Simulation summary

Calculations on cubic rubidium hexaiodotellurate(IV) with r2SCAN+rVV10 yield an electrons per atom (filled shells, Rb 4p) of 6.0, a band centre from the valence band top (filled shells, Rb 4p) of -10.34 eV, an electrons per atom (filled shells, Te 5s) of 2.0, a band centre from the valence band top (filled shells, Te 5s) of -11.31 eV, an electrons per atom (filled shells, Te 5p) of 3.2 and an electrons per atom (filled shells, I 5p) of 5.4.
Calculations on Dy2NiMnO6 in P21/c, no. 14 with r2SCAN+U yield an electrons per atom (filled shells, Dy 5d) of 1.2, a band centre from the valence band top (filled shells, Dy 5d) of -3.29 eV, an electrons per atom (filled shells, Ni 3d) of 8.2, a band centre from the valence band top (filled shells, Ni 3d) of -2.79 eV, an electrons per atom (filled shells, Mn 3d) of 4.8 and a band centre from the valence band top (filled shells, Mn 3d) of -4.01 eV.
Calculations on Fr2AmTe3O12 in R-3m, no. 166 with r²SCAN yield an electrons per atom (filled shells, Am 6d) of 1.4, a band centre from the valence band top (filled shells, Am 6d) of -3.96 eV, an electrons per atom (filled shells, Am 5f) of 5.9, a band centre from the valence band top (filled shells, Am 5f) of -1.04 eV, an electrons per atom (filled shells, Te 5s) of 0.7 and a band centre from the valence band top (filled shells, Te 5s) of -10.45 eV.
Calculations on LuFe4Ge2 in Pnnm, no. 58 with r²SCAN yield an electrons per atom (filled shells, Ge 4s) of 1.4, a band centre from the Fermi level (filled shells, Ge 4s) of -9.54 eV, an electrons per atom (filled shells, Ge 4p) of 3.3 and a band centre from the Fermi level (filled shells, Ge 4p) of -3.64 eV.
With r²SCAN, we obtain for Co2GaGe2 in P-3m1, no. 164 an electrons per atom (filled shells, Co 3d) of 8.1, a band centre from the Fermi level (filled shells, Co 3d) of -1.76 eV, an electrons per atom (filled shells, Ga 4s) of 1.1, a band centre from the Fermi level (filled shells, Ga 4s) of -7.37 eV, an electrons per atom (filled shells, Ga 4p) of 2.2 and a band centre from the Fermi level (filled shells, Ga 4p) of -4.69 eV.
Calculations on TlSnSe3 in P-1, no. 2 with r2SCAN+rVV10 yield an electrons per atom (filled shells, Se 4p) of 4.4 and a band centre from the valence band top (filled shells, Se 4p) of -2.32 eV.
With r²SCAN, we obtain for WFeRhIr in I-4m2, no. 119 an electrons per atom (filled shells, W 5d) of 4.9, a band centre from the Fermi level (filled shells, W 5d) of -3.39 eV, an electrons per atom (filled shells, Fe 3d) of 6.6, a band centre from the Fermi level (filled shells, Fe 3d) of -3.01 eV, an electrons per atom (filled shells, Rh 4d) of 8.2 and a band centre from the Fermi level (filled shells, Rh 4d) of -3.24 eV.
Calculations on Ba5In2Al3Sn in P-6m2, no. 187 with r²SCAN yield an electrons per atom (filled shells, Ba 5p) of 6.0, a band centre from the Fermi level (filled shells, Ba 5p) of -14.11 eV, an electrons per atom (filled shells, In 5s) of 1.4, a band centre from the Fermi level (filled shells, In 5s) of -5.13 eV, an electrons per atom (filled shells, In 5p) of 2.8 and a band centre from the Fermi level (filled shells, In 5p) of -1.71 eV.
Calculations on C4H12N2O6V2 in P21/c, no. 14 with r2SCAN+U+rVV10 yield an electrons per atom (filled shells, C 2p) of 2.9, a band centre from the valence band top (filled shells, C 2p) of -4.64 eV, an electrons per atom (filled shells, O 2p) of 4.8 and a band centre from the valence band top (filled shells, O 2p) of -1.76 eV.
With r2SCAN+U, we obtain for K3FeF6 in Fm-3m, no. 225 an electrons per atom (filled shells, K 3p) of 6.0, a band centre from the valence band top (filled shells, K 3p) of -10.79 eV, an electrons per atom (filled shells, Fe 3d) of 5.5, a band centre from the valence band top (filled shells, Fe 3d) of -4.90 eV, an electrons per atom (filled shells, F 2p) of 5.8 and a band centre from the valence band top (filled shells, F 2p) of -1.99 eV.
With r²SCAN, we obtain for Y4NiGa3 in Pmm2, no. 25 an electrons per atom (filled shells, Ga 4p) of 2.5 and a band centre from the Fermi level (filled shells, Ga 4p) of -1.87 eV.
With r²SCAN, we obtain for HfTa2Nb3 in P4/mmm, no. 123 an electrons per atom (filled shells, Hf 5d) of 3.0, a band centre from the Fermi level (filled shells, Hf 5d) of -1.45 eV, an electrons per atom (filled shells, Ta 5d) of 4.0, a band centre from the Fermi level (filled shells, Ta 5d) of -1.67 eV, an electrons per atom (filled shells, Nb 4d) of 4.3 and a band centre from the Fermi level (filled shells, Nb 4d) of -1.64 eV.
With r²SCAN, we obtain for RbNaTiO3 in C2/c, no. 15 an electrons per atom (filled shells, Rb 4p) of 6.0, a band centre from the valence band top (filled shells, Rb 4p) of -9.31 eV, an electrons per atom (filled shells, Ti 3d) of 2.1, a band centre from the valence band top (filled shells, Ti 3d) of -2.26 eV, an electrons per atom (filled shells, O 2p) of 5.0 and a band centre from the valence band top (filled shells, O 2p) of -1.49 eV.
With r2SCAN+U+rVV10, we obtain for Rb3Cd2FeCl9 in C2/m, no. 12 an electrons per atom (filled shells, Rb 4p) of 6.0, a band centre from the valence band top (filled shells, Rb 4p) of -9.52 eV, an electrons per atom (filled shells, Cd 4d) of 10, a band centre from the valence band top (filled shells, Cd 4d) of -7.54 eV, an electrons per atom (filled shells, Fe 3d) of 6.2 and a band centre from the valence band top (filled shells, Fe 3d) of -3.48 eV.
Calculations on GdCuOSe in P4/nmm, no. 129 with r²SCAN yield an electrons per atom (filled shells, Gd 5d) of 1.3, a band centre from the valence band top (filled shells, Gd 5d) of -4.36 eV, an electrons per atom (filled shells, Gd 4f) of 7.1, a band centre from the valence band top (filled shells, Gd 4f) of -4.70 eV, an electrons per atom (filled shells, Cu 3d) of 9.8 and a band centre from the valence band top (filled shells, Cu 3d) of -2.12 eV.
Calculations on BaCoP in P4/nmm, no. 129 with r2SCAN+rVV10 yield an electrons per atom (filled shells, Ba 5p) of 6.0, a band centre from the Fermi level (filled shells, Ba 5p) of -14.07 eV, an electrons per atom (filled shells, Co 3d) of 8.0, a band centre from the Fermi level (filled shells, Co 3d) of -2.20 eV, an electrons per atom (filled shells, P 3p) of 4.1 and a band centre from the Fermi level (filled shells, P 3p) of -4.19 eV.
Calculations on Sr2AgHg in Amm2, no. 38 with r²SCAN yield an electrons per atom (filled shells, Ag 4d) of 9.9, a band centre from the Fermi level (filled shells, Ag 4d) of -4.96 eV, an electrons per atom (filled shells, Hg 5d) of 10 and a band centre from the Fermi level (filled shells, Hg 5d) of -7.81 eV.
With r²SCAN, we obtain for Ti3TaNb in C2/m, no. 12 an electrons per atom (filled shells, Ti 3d) of 2.9, a band centre from the Fermi level (filled shells, Ti 3d) of -1.22 eV, an electrons per atom (filled shells, Ta 5d) of 4.1, a band centre from the Fermi level (filled shells, Ta 5d) of -1.74 eV, an electrons per atom (filled shells, Nb 4d) of 4.5 and a band centre from the Fermi level (filled shells, Nb 4d) of -1.64 eV.
Calculations on Sr2CuIn8 in P4/mmm, no. 123 with r²SCAN yield an electrons per atom (filled shells, Cu 3d) of 9.7, a band centre from the Fermi level (filled shells, Cu 3d) of -3.36 eV, an electrons per atom (filled shells, In 5s) of 1.3, a band centre from the Fermi level (filled shells, In 5s) of -5.13 eV, an electrons per atom (filled shells, In 5p) of 2.1 and a band centre from the Fermi level (filled shells, In 5p) of -2.66 eV.
With r²SCAN, we obtain for Ti2PtSi2 in C2/m, no. 12 an electrons per atom (filled shells, Ti 3d) of 3.0, a band centre from the Fermi level (filled shells, Ti 3d) of -1.85 eV, an electrons per atom (filled shells, Pt 5d) of 9.0, a band centre from the Fermi level (filled shells, Pt 5d) of -4.81 eV, an electrons per atom (filled shells, Si 3p) of 3.1 and a band centre from the Fermi level (filled shells, Si 3p) of -4.11 eV.
Calculations on Ca3Mn(SO4)2(OH)6·3H2O in P63/mmc, no. 194 with r2SCAN+U yield an electrons per atom (filled shells, Mn 3d) of 4.8, a band centre from the valence band top (filled shells, Mn 3d) of -3.39 eV, an electrons per atom (filled shells, H 1s) of 0.3, a band centre from the valence band top (filled shells, H 1s) of -6.01 eV, an electrons per atom (filled shells, S 3p) of 1.2 and a band centre from the valence band top (filled shells, S 3p) of -5.90 eV.
With r2SCAN+U, we obtain for K2PbNiF6 in Pmmn, no. 59 an electrons per atom (filled shells, Ni 3d) of 8.1, a band centre from the valence band top (filled shells, Ni 3d) of -2.06 eV, an electrons per atom (filled shells, F 2p) of 5.7 and a band centre from the valence band top (filled shells, F 2p) of -3.18 eV.
With r²SCAN, we obtain for K3Tl(SeO4)2 in P-3m1, no. 164 an electrons per atom (filled shells, K 3p) of 6.0, a band centre from the valence band top (filled shells, K 3p) of -11.76 eV, an electrons per atom (filled shells, Tl 6s) of 1.8, a band centre from the valence band top (filled shells, Tl 6s) of -2.21 eV, an electrons per atom (filled shells, Tl 6p) of 0.5 and a band centre from the valence band top (filled shells, Tl 6p) of -3.84 eV.
With r²SCAN, we obtain for TaRh2Au in P4/mmm, no. 123 an electrons per atom (filled shells, Ta 5d) of 3.7, a band centre from the Fermi level (filled shells, Ta 5d) of -4.03 eV, an electrons per atom (filled shells, Rh 4d) of 8.3, a band centre from the Fermi level (filled shells, Rh 4d) of -3.25 eV, an electrons per atom (filled shells, Au 5d) of 9.5 and a band centre from the Fermi level (filled shells, Au 5d) of -5.93 eV.